DFT results

Y3MoO6 [Ia-3], temperature: 300; Boltzmann equation in PET-OMat, on a structure that the potential relaxed and DFT didn't (remark: without scattering by spins); mean lattice thermal conductivity at 300 K by the Boltzmann equation in a learned potential 14.03 W/(m K); lattice thermal conductivity in its best direction at 300 K by the Boltzmann equation in a learned potential 14.03 W/(m K); lattice thermal conductivity in its worst direction at 300 K by the Boltzmann equation in a learned potential 14.03 W/(m K); ratio of the best direction's lattice thermal conductivity to the worst's at 300 K by the Boltzmann equation in a learned potential 1.00; mean lattice thermal conductivity with one isotope of each element at 300 K by the Boltzmann equation in a learned potential 14.13 W/(m K); lattice thermal conductivity along a at 300 K by the Boltzmann equation in a learned potential 14.03 W/(m K)
trigonal AlYTeO$_6$ [P312, No. 149], temperature: 300; Boltzmann equation in PET-MAD, on a structure that the potential relaxed and DFT didn't; mean lattice thermal conductivity at 300 K by the Boltzmann equation in a learned potential 13.18 W/(m K); lattice thermal conductivity in its best direction at 300 K by the Boltzmann equation in a learned potential 14.17 W/(m K); lattice thermal conductivity in its worst direction at 300 K by the Boltzmann equation in a learned potential 11.18 W/(m K); ratio of the best direction's lattice thermal conductivity to the worst's at 300 K by the Boltzmann equation in a learned potential 1.27; mean lattice thermal conductivity with one isotope of each element at 300 K by the Boltzmann equation in a learned potential 13.33 W/(m K); mean width of the phonons, as a share of their frequency, at 300 K by the Boltzmann equation in a learned potential 0.87 %
triclinic Ni$_3$BiK$_2$O$_8$ [P-1, No. 2], temperature: 300; Boltzmann equation in PET-OMat, on a structure that the potential relaxed and DFT didn't; mean lattice thermal conductivity at 300 K by the Boltzmann equation in a learned potential 1.70 W/(m K); mean lattice thermal conductivity with one isotope of each element at 300 K by the Boltzmann equation in a learned potential 1.71 W/(m K); mean width of the phonons, as a share of their frequency, at 300 K by the Boltzmann equation in a learned potential 3.10 %; share of the lattice thermal conductivity that is tunnelling between modes at 300 K by the Boltzmann equation in a learned potential 21.49 %; share of the heat-carrying phonons' scattering that is by four-phonon collisions at 300 K by the Boltzmann equation in a learned potential 7.9 %; free path beyond which half of the heat is carried at 300 K by the Boltzmann equation in a learned potential 12.4 nm
tetragonal ordered K$_{0.5}$Na$_{0.5}$LaZn$_2$As$_2$O [P4mm, No. 99], temperature: 300; Boltzmann equation in PET-MAD, on a structure that the potential relaxed and DFT didn't; mean lattice thermal conductivity at 300 K by the Boltzmann equation in a learned potential 2.68 W/(m K); lattice thermal conductivity in its best direction at 300 K by the Boltzmann equation in a learned potential 3.75 W/(m K); lattice thermal conductivity in its worst direction at 300 K by the Boltzmann equation in a learned potential 0.56 W/(m K); ratio of the best direction's lattice thermal conductivity to the worst's at 300 K by the Boltzmann equation in a learned potential 6.71; mean lattice thermal conductivity with one isotope of each element at 300 K by the Boltzmann equation in a learned potential 2.70 W/(m K); mean width of the phonons, as a share of their frequency, at 300 K by the Boltzmann equation in a learned potential 2.38 %
monoclinic AlRbTe$_2$ [C2/c, No. 15], temperature: 300; Boltzmann equation in PET-MAD, on a structure that the potential relaxed and DFT didn't; mean lattice thermal conductivity at 300 K by the Boltzmann equation in a learned potential 0.34 W/(m K); lattice thermal conductivity in its best direction at 300 K by the Boltzmann equation in a learned potential 0.40 W/(m K); lattice thermal conductivity in its worst direction at 300 K by the Boltzmann equation in a learned potential 0.21 W/(m K); ratio of the best direction's lattice thermal conductivity to the worst's at 300 K by the Boltzmann equation in a learned potential 1.89; mean lattice thermal conductivity with one isotope of each element at 300 K by the Boltzmann equation in a learned potential 0.34 W/(m K); mean width of the phonons, as a share of their frequency, at 300 K by the Boltzmann equation in a learned potential 6.02 %
monoclinic ordered ZnGeAs$_{0.5}$P$_{1.5}$ [C2, No. 5], temperature: 300; Boltzmann equation in PET-MAD, on a structure that the potential relaxed and DFT didn't; mean lattice thermal conductivity at 300 K by the Boltzmann equation in a learned potential 27.66 W/(m K); lattice thermal conductivity in its best direction at 300 K by the Boltzmann equation in a learned potential 29.46 W/(m K); lattice thermal conductivity in its worst direction at 300 K by the Boltzmann equation in a learned potential 26.19 W/(m K); ratio of the best direction's lattice thermal conductivity to the worst's at 300 K by the Boltzmann equation in a learned potential 1.12; mean lattice thermal conductivity with one isotope of each element at 300 K by the Boltzmann equation in a learned potential 29.30 W/(m K); mean width of the phonons, as a share of their frequency, at 300 K by the Boltzmann equation in a learned potential 0.80 %
MgZn3Se4 [P-43m], temperature: 300; Boltzmann equation in PET-MAD, on a structure that the potential relaxed and DFT didn't; mean lattice thermal conductivity at 300 K by the Boltzmann equation in a learned potential 14.50 W/(m K); lattice thermal conductivity in its best direction at 300 K by the Boltzmann equation in a learned potential 14.50 W/(m K); lattice thermal conductivity in its worst direction at 300 K by the Boltzmann equation in a learned potential 14.50 W/(m K); ratio of the best direction's lattice thermal conductivity to the worst's at 300 K by the Boltzmann equation in a learned potential 1.00; mean lattice thermal conductivity with one isotope of each element at 300 K by the Boltzmann equation in a learned potential 15.41 W/(m K); mean width of the phonons, as a share of their frequency, at 300 K by the Boltzmann equation in a learned potential 0.71 %